Simulation summary

| formula | theory | work of separation (WoS) [J m-2] | d_min (film–substrate) [Å] | CPD [eV] |
|---|---|---|---|---|
| TaC(100)/Pt(111), coincidence cell 3 | r2SCAN+rVV10 | 3.29 | 2.12 | -2.18 |